Computed values

r2SCAN+U predicts that tetragonal strontium vanadium oxide (SrVO$_{3}$) (#140) has a unit cell volume (Z = 4) of 229.8 Å³.